Simulation summary

With PBEsol, we obtain for CInLu3 (Pm-3m) a volume of the conventional unit cell (5 atoms) of 105.1 Å³.